Task: estimate the DFT (r2SCAN) result for Np2CeK3O9 (space group Cm).
Answer: magnetisation 0.049 T

Q: What does DFT (r2SCAN) give for Pt4NiLa (space group P6/mmm)?
A: The magnetisation is 0.054 T and the spin polarisation at Fermi level is 5 %.